Cu3Si (P63/mmc)
functional: r2SCAN
magnetization M: 0.00 μ_B/atom

GdY$_{3}$V$_{4}$O$_{16}$ (C222, No. 21), at T = 600 K
functional: r2SCAN
median mean free path Λ of thermal energy carriers: 15 nm
median group velocity v$_{g}$ of the heat carriers: 3.3 km s⁻¹
median τ of heat-carrying phonons: 3.6 ps